Simulation summary

rhombohedral Hg2Zn3S2Te3 (R3m) by r2SCAN => lowest optical phonon at the zone centre (negative if imaginary) 18.23 cm⁻¹
triclinic Sc(OH)I2·5H2O (P-1) by r2SCAN+rVV10 => elastic constant (C24) -3.4 GPa, elastic constant (C25) -5.3 GPa, elastic constant (C26) 2.5 GPa, elastic constant (C34) -2.3 GPa, elastic constant (C35) -4.4 GPa, elastic constant (C36) 4.4 GPa
tetragonal HfTi2Pt4Sb4 (I-42m), at T = 300 K by r2SCAN => lattice thermal conductivity (a) 9.7 W/(m K), lattice thermal conductivity (b) 9.7 W/(m K), lattice thermal conductivity (c) 9.7 W/(m K)
orthorhombic NaInOSe (Pmc21) by r2SCAN => distance to the next valence band 0.00 eV
HgIn4As4Se (R3m), Se on As's site, site 3a at 0 0 0.05 by HSE06 => transition level above valence band (+1/0) 0.30 eV, transition level below conduction band (+1/0) 0.00 eV
cubic Ti7MoN8 (Fm-3m) by r2SCAN => theoretical band gap 0.00 eV
Cr3Co27Pt10 (P-6m2) by r2SCAN => largest atomic moment 2.75 μB, magnetisation 1.21 T, size of the spin polarisation at Fermi level 34 %, lead of parallel spins over the best other order -43 meV per magnetic atom
Fe2GeO5 (P-1), (010) surface by r2SCAN => surface ionization energy 6.49 eV